DFT results

At the PBEsol level, purple plague (AuAl<sub>2</sub>) (space group Fm-3m) shows a unit cell volume of 217.4 Å³ and a number of formula units Z of 4. According to r2SCAN, quartz-type BAsO<sub>4</sub> has a unit cell volume (Z = 3) of 186.3 Å³. According to PBE, Gd<sub>3</sub>InN (space group Pm-3m) has a unit cell volume of 116.6 Å³, a number of atoms in the cell of 5 and a volume per atom of 23.33 Å³. According to PBEsol, SrHfPt<sub>2</sub>Bi<sub>2</sub> (space group R3m) has a unit cell volume (hexagonal axes, 18 atoms) of 453.6 Å³. At the PET-OMAD-S (machine-learned potential) level, LiHg<sub>2</sub>TlTe<sub>4</sub> (space group Fmm2) shows a cell volume V (Z = 4) of 1087 Å³. According to PET-OMAD-S+D3(BJ) (machine-learned potential), KNbO3 (space group Amm2) has a conventional cell volume of 125.7 Å³ and a number of atoms in the cell of 10. At the r2SCAN level, Zr<sub>5</sub>Zn (space group P4/mmm) shows a cell volume V (6 atoms) of 130.9 Å³. According to PBEsol, MoSiC<sub>2</sub> (space group P3m1) has a unit cell volume of 137.3 Å³, a number of atoms in the cell of 12 and a volume per atom of 11.44 Å³. At the rev-vdW-DF2 level, SbTeI (space group C2/m) shows a unit cell volume (Z = 4) of 425.6 Å³. According to PBEsol, In2GaAlSbAs3 (space group P1) has a volume of the unit cell of 213.9 Å³, a number of atoms in the cell of 8 and a volume per atom of 26.74 Å³. At the r2SCAN level, Sr<sub>2</sub>Be<sub>5</sub>P<sub>7</sub> (space group P-4m2) shows a cell volume of 240.4 Å³ and a number of formula units Z of 1. At the PET-OMat-S+D3(BJ) (machine-learned potential) level, YScAlN<sub>3</sub> (space group Imm2) shows a unit-cell volume (12 atoms) of 137.4 Å³.